When AuBi2Mg6 [P-62m, no. 189] is calculated with r2SCAN, the Au 5d electron count per atom (filled states) is 9.8, the occupied Au 5d band center relative to the Fermi level is -5.26 eV, the Bi 6s electron count per atom (filled states) is 1.9, the occupied Bi 6s band center relative to the Fermi level is -11.17 eV, the Bi 6p electron count per atom (filled states) is 4.9 and the occupied Bi 6p band center relative to the Fermi level is -2.66 eV.
When AuInSe2 [P-421m, no. 113] is calculated with r2SCAN+rVV10, the Au 5d electron count per atom (filled states) is 9.6, the occupied Au 5d band center relative to the valence band maximum is -2.69 eV, the In 5s electron count per atom (filled states) is 1.1, the occupied In 5s band center relative to the valence band maximum is -5.52 eV, the In 5p electron count per atom (filled states) is 1.6 and the Se 4p electron count per atom (filled states) is 4.5.
When C2H6NI2 [P-1, no. 2] is calculated with r2SCAN+rVV10, the C 2p electron count per atom (filled states) is 2.8, the occupied C 2p band center relative to the valence band maximum is -6.32 eV, the H 1s electron count per atom (filled states) is 0.6, the occupied H 1s band center relative to the valence band maximum is -6.70 eV, the N 2p electron count per atom (filled states) is 3.3 and the occupied N 2p band center relative to the valence band maximum is -8.45 eV.
When Al2CPtTi3 [Fd-3m, no. 227] is calculated with r2SCAN, the C 2p electron count per atom (filled states) is 3.4 and the occupied C 2p band center relative to the Fermi level is -3.23 eV.
When HfIn6Y [P4/mmm, no. 123] is calculated with r2SCAN, the Y 4d electron count per atom (filled states) is 2.4, the occupied Y 4d band center relative to the Fermi level is -2.44 eV, the Hf 5d electron count per atom (filled states) is 3.2, the occupied Hf 5d band center relative to the Fermi level is -2.33 eV, the In 5s electron count per atom (filled states) is 1.1 and the occupied In 5s band center relative to the Fermi level is -5.81 eV.
When Ca4N2Sn3Sr3 [Cmmm, no. 65] is calculated with r2SCAN, the Sn 5s electron count per atom (filled states) is 1.7, the occupied Sn 5s band center relative to the Fermi level is -7.10 eV, the Sn 5p electron count per atom (filled states) is 3.8, the occupied Sn 5p band center relative to the Fermi level is -1.73 eV, the N 2p electron count per atom (filled states) is 4.9 and the occupied N 2p band center relative to the Fermi level is -2.02 eV.
We ran r2SCAN+U on B2MnO6Sr2 [C2/m, no. 12] and found that its Mn 3d electron count per atom (filled states) is 5.2, its occupied Mn 3d band center relative to the valence band maximum is -2.20 eV, its B 2p electron count per atom (filled states) is 1.0, its occupied B 2p band center relative to the valence band maximum is -5.39 eV, its O 2p electron count per atom (filled states) is 5.1 and its occupied O 2p band center relative to the valence band maximum is -3.67 eV.
We ran r2SCAN on HfMg2Rh4Zr [P4/mmm, no. 123] and found that its Hf 5d electron count per atom (filled states) is 2.9, its occupied Hf 5d band center relative to the Fermi level is -3.19 eV, its Zr 4d electron count per atom (filled states) is 3.0, its occupied Zr 4d band center relative to the Fermi level is -3.12 eV, its Rh 4d electron count per atom (filled states) is 8.5 and its occupied Rh 4d band center relative to the Fermi level is -3.01 eV.
When GaInIr [P-62m, no. 189] is calculated with r2SCAN, the Ir 5d electron count per atom (filled states) is 8.2, the occupied Ir 5d band center relative to the Fermi level is -2.79 eV, the In 5s electron count per atom (filled states) is 1.0, the occupied In 5s band center relative to the Fermi level is -6.14 eV, the In 5p electron count per atom (filled states) is 1.9 and the occupied In 5p band center relative to the Fermi level is -4.29 eV.
We ran r2SCAN+rVV10 on AuSn3Te2 [I4/mmm, no. 139] and found that its Au 5d electron count per atom (filled states) is 9.6, its occupied Au 5d band center relative to the Fermi level is -4.62 eV, its Sn 5s electron count per atom (filled states) is 1.8, its occupied Sn 5s band center relative to the Fermi level is -6.62 eV, its Sn 5p electron count per atom (filled states) is 2.2 and its occupied Sn 5p band center relative to the Fermi level is -3.56 eV.
We ran r2SCAN+rVV10 on C20H40N4P2 [P-1] and found that its C 2p electron count per atom (filled states) is 2.9, its occupied C 2p band center relative to the valence band maximum is -6.23 eV, its H 1s electron count per atom (filled states) is 0.6, its occupied H 1s band center relative to the valence band maximum is -6.35 eV, its P 3p electron count per atom (filled states) is 2.6 and its occupied P 3p band center relative to the valence band maximum is -4.06 eV.
We ran r2SCAN+U on CaMn2O(PO4)2 [Pnma] and found that its Mn 3d electron count per atom (filled states) is 4.9, its occupied Mn 3d band center relative to the valence band maximum is -3.96 eV, its P 3p electron count per atom (filled states) is 1.0, its occupied P 3p band center relative to the valence band maximum is -6.30 eV, its O 2p electron count per atom (filled states) is 5.1 and its occupied O 2p band center relative to the valence band maximum is -4.01 eV.
When Pt2Ti3V3 [Pmm2, no. 25] is calculated with r2SCAN, the Ti 3d electron count per atom (filled states) is 3.0, the occupied Ti 3d band center relative to the Fermi level is -1.66 eV, the V 3d electron count per atom (filled states) is 3.9, the occupied V 3d band center relative to the Fermi level is -1.54 eV, the Pt 5d electron count per atom (filled states) is 8.8 and the occupied Pt 5d band center relative to the Fermi level is -4.48 eV.
When C8H3ClN4S4 [P21/c, no. 14] is calculated with r2SCAN+rVV10, the S 3p electron count per atom (filled states) is 3.7, the occupied S 3p band center relative to the valence band maximum is -5.19 eV, the Cl 3p electron count per atom (filled states) is 5.0 and the occupied Cl 3p band center relative to the valence band maximum is -5.15 eV.
We ran r2SCAN on F6NaSiTl [P312, no. 149] and found that its Tl 6s electron count per atom (filled states) is 1.9, its occupied Tl 6s band center relative to the valence band maximum is -1.15 eV, its Tl 6p electron count per atom (filled states) is 0.3, its occupied Tl 6p band center relative to the valence band maximum is -3.25 eV, its Si 3p electron count per atom (filled states) is 0.6 and its occupied Si 3p band center relative to the valence band maximum is -4.99 eV.
We ran r2SCAN on Ag3Al2La [Cmcm, no. 63] and found that its La 5d electron count per atom (filled states) is 2.1, its occupied La 5d band center relative to the Fermi level is -2.01 eV, its La 4f electron count per atom (filled states) is 0.1, its occupied La 4f band center relative to the Fermi level is -1.72 eV, its Ag 4d electron count per atom (filled states) is 9.7 and its occupied Ag 4d band center relative to the Fermi level is -5.47 eV.
We ran r2SCAN on Au2CaCuIn3Y2 [Amm2, no. 38] and found that its Y 4d electron count per atom (filled states) is 2.1, its occupied Y 4d band center relative to the Fermi level is -2.42 eV, its Cu 3d electron count per atom (filled states) is 9.7, its occupied Cu 3d band center relative to the Fermi level is -3.33 eV, its Au 5d electron count per atom (filled states) is 9.6 and its occupied Au 5d band center relative to the Fermi level is -5.05 eV.
We ran r2SCAN+rVV10 on C15H15N3O3S [P-1, no. 2] and found that its N 2p electron count per atom (filled states) is 4.0, its occupied N 2p band center relative to the valence band maximum is -4.49 eV, its S 3p electron count per atom (filled states) is 1.9 and its occupied S 3p band center relative to the valence band maximum is -7.15 eV.
We ran r2SCAN on AuLaPdZn [R3m, no. 160] and found that its Au 5d electron count per atom (filled states) is 9.6, its occupied Au 5d band center relative to the Fermi level is -5.16 eV, its Zn 3d electron count per atom (filled states) is 10 and its occupied Zn 3d band center relative to the Fermi level is -7.57 eV.
When C12H16O2 [P21/c] is calculated with r2SCAN+rVV10, the C 2p electron count per atom (filled states) is 2.8, the occupied C 2p band center relative to the valence band maximum is -4.59 eV, the H 1s electron count per atom (filled states) is 0.7, the occupied H 1s band center relative to the valence band maximum is -4.93 eV, the O 2p electron count per atom (filled states) is 4.6 and the occupied O 2p band center relative to the valence band maximum is -3.59 eV.
When Ga4Ir3Sr [P4/mmm, no. 123] is calculated with r2SCAN, the Ir 5d electron count per atom (filled states) is 8.2, the occupied Ir 5d band center relative to the Fermi level is -2.84 eV, the Ga 4s electron count per atom (filled states) is 1.1, the occupied Ga 4s band center relative to the Fermi level is -6.90 eV, the Ga 4p electron count per atom (filled states) is 2.0 and the occupied Ga 4p band center relative to the Fermi level is -3.87 eV.
We ran r2SCAN on MgAu6Ge2 [C2/m] and found that its Au 5d electron count per atom (filled states) is 9.7, its occupied Au 5d band center relative to the Fermi level is -4.70 eV, its Ge 4s electron count per atom (filled states) is 1.8, its occupied Ge 4s band center relative to the Fermi level is -8.33 eV, its Ge 4p electron count per atom (filled states) is 2.8 and its occupied Ge 4p band center relative to the Fermi level is -4.10 eV.
When Pd3CuAu4 [C2/m] is calculated with r2SCAN, the Pd 4d electron count per atom (filled states) is 9.5, the occupied Pd 4d band center relative to the Fermi level is -2.12 eV, the Cu 3d electron count per atom (filled states) is 9.8, the occupied Cu 3d band center relative to the Fermi level is -2.01 eV, the Au 5d electron count per atom (filled states) is 9.7 and the occupied Au 5d band center relative to the Fermi level is -4.18 eV.
When GeMnTa [Pnma, no. 62] is calculated with r2SCAN, the Ge 4p electron count per atom (filled states) is 3.2 and the occupied Ge 4p band center relative to the Fermi level is -4.23 eV.
We ran r2SCAN on C2InSnY4 [P-6m2, no. 187] and found that its Y 4d electron count per atom (filled states) is 1.8, its In 5s electron count per atom (filled states) is 1.3, its occupied In 5s band center relative to the Fermi level is -4.73 eV, its In 5p electron count per atom (filled states) is 2.2, its occupied In 5p band center relative to the Fermi level is -1.28 eV and its Sn 5s electron count per atom (filled states) is 1.5.
When La2Ru3B5 [C2] is calculated with r2SCAN, the La 5d electron count per atom (filled states) is 2.0, the occupied La 5d band center relative to the Fermi level is -2.91 eV, the La 4f electron count per atom (filled states) is 0.2, the occupied La 4f band center relative to the Fermi level is -2.29 eV, the Ru 4d electron count per atom (filled states) is 7.1 and the occupied Ru 4d band center relative to the Fermi level is -3.46 eV.
When BaCa6O17V4 [R-3m, no. 166] is calculated with r2SCAN, the Ba 5p electron count per atom (filled states) is 5.9, the occupied Ba 5p band center relative to the valence band maximum is -11.43 eV, the V 3d electron count per atom (filled states) is 3.0, the occupied V 3d band center relative to the valence band maximum is -4.14 eV, the O 2p electron count per atom (filled states) is 5.0 and the occupied O 2p band center relative to the valence band maximum is -2.95 eV.
When BaGe2RhRu [I-4m2, no. 119] is calculated with r2SCAN, the Ba 5p electron count per atom (filled states) is 6.0, the occupied Ba 5p band center relative to the Fermi level is -13.38 eV, the Ru 4d electron count per atom (filled states) is 7.6, the occupied Ru 4d band center relative to the Fermi level is -2.12 eV, the Rh 4d electron count per atom (filled states) is 8.4 and the occupied Rh 4d band center relative to the Fermi level is -2.66 eV.
We ran r2SCAN on LaZn2GaGe [P4/nmm] and found that its Ga 4s electron count per atom (filled states) is 1.3, its occupied Ga 4s band center relative to the Fermi level is -6.61 eV, its Ga 4p electron count per atom (filled states) is 2.6, its occupied Ga 4p band center relative to the Fermi level is -3.23 eV, its Ge 4s electron count per atom (filled states) is 1.5 and its occupied Ge 4s band center relative to the Fermi level is -9.24 eV.
When Y2Ir5AlB2 [P4/mbm] is calculated with r2SCAN, the B 2p electron count per atom (filled states) is 2.5 and the occupied B 2p band center relative to the Fermi level is -5.06 eV.
When C18H16FNO2 [P21, no. 4] is calculated with r2SCAN+rVV10, the N 2p electron count per atom (filled states) is 3.9, the occupied N 2p band center relative to the valence band maximum is -7.15 eV, the F 2p electron count per atom (filled states) is 5.2 and the occupied F 2p band center relative to the valence band maximum is -5.97 eV.
When NbSnSb [Fmmm] is calculated with r2SCAN, the Nb 4d electron count per atom (filled states) is 4.4, the occupied Nb 4d band center relative to the Fermi level is -2.36 eV, the Sn 5s electron count per atom (filled states) is 1.4, the occupied Sn 5s band center relative to the Fermi level is -7.30 eV, the Sn 5p electron count per atom (filled states) is 2.6 and the occupied Sn 5p band center relative to the Fermi level is -3.01 eV.